{"compound": "PrOs4B4", "space_group": "P42/n", "system": "(110) surface, ending in Pr over B", "method": "r²SCAN", "work function φ [eV]": 2.19}
{"compound": "BaInAs", "space_group": "Pnma", "system": "(001) surface", "method": "r2SCAN+rVV10", "work function φ [eV]": 3.51}
{"compound": "Ta6Mo5Mn", "space_group": "Immm", "system": "(101) surface, ending in half a plane of MoMn over 2 Ta", "method": "r²SCAN", "work function φ [eV]": 4.06}
{"compound": "TaMo2S6", "system": "sheet", "method": "r²SCAN", "work function φ [eV]": 5.97}
{"compound": "rutile-type OsO2(210) surface", "method": "r²SCAN", "work function φ [eV]": 5.65}
{"compound": "quadruple perovskite SrCu3Ru4O12(110) surface", "system": "outermost layer 2 O, subsurface O", "method": "r²SCAN", "work function φ [eV]": 4.64}
{"compound": "BiTh2Te3(111) surface", "space_group": "P-4m2, No. 115", "method": "r2SCAN+rVV10", "work function φ [eV]": 3.58}
{"compound": "Nd2SnTe(100) surface", "space_group": "I4_1/amd, No. 141", "method": "r²SCAN", "work function φ [eV]": 3.74}
{"compound": "Fe2MoAl(111) surface", "space_group": "Fm-3m, No. 225", "system": "outermost layer Al, subsurface Fe", "method": "r²SCAN", "work function φ [eV]": 4.13}
{"compound": "B2 ScPt(111) surface", "system": "outermost layer a half layer of Sc, subsurface Pt", "method": "r²SCAN", "work function φ [eV]": 3.18}
{"compound": "Sr2Ca2SbBiO", "space_group": "I4mm", "system": "(100) surface, 7.1 Å film", "method": "PBEsol", "work function φ [eV]": 3.31}
{"compound": "Y4RhAl", "space_group": "F-43m", "system": "(100) surface, ending in 4 Y over Y", "method": "r²SCAN", "work function φ [eV]": 2.90}
{"compound": "TiRh4Al5(110) surface", "space_group": "P4/mmm, No. 123", "system": "8.3 Å thick", "method": "PBEsol", "work function φ [eV]": 4.74}
{"compound": "Sr3Ru4Ga4(211) surface", "space_group": "I-43m, No. 217", "system": "outermost layer a half layer of Ga, subsurface SrRuGa", "method": "r²SCAN", "work function φ [eV]": 3.41}
{"compound": "Ba9Pd6O2(10-11) surface", "space_group": "R-3, No. 148", "method": "r²SCAN", "work function φ [eV]": 2.36}
{"compound": "Th2Mg3Cd(10-12) surface", "space_group": "P6_3/mmc, No. 194", "method": "r2SCAN+rVV10", "work function φ [eV]": 3.45}